First-principles data

CaTiTeO6 [#149]
functional: r²SCAN
phonon entropy at 50 K: 9.0 J/(mol K)
phonon entropy at 100 K: 36.0 J/(mol K)
phonon entropy at 200 K: 99.0 J/(mol K)
phonon entropy at 298 K: 157.5 J/(mol K)
phonon entropy at 600 K: 288.9 J/(mol K)
phonon entropy at 1000 K: 396.9 J/(mol K)

Ti3P-type Ta3Si
functional: r²SCAN
phonon entropy at 50 K: 11.6 J/(mol K)
phonon entropy at 100 K: 42.0 J/(mol K)
phonon entropy at 200 K: 91.6 J/(mol K)
phonon entropy at 298 K: 126.4 J/(mol K)
phonon entropy at 600 K: 192.4 J/(mol K)
phonon entropy at 1000 K: 242.8 J/(mol K)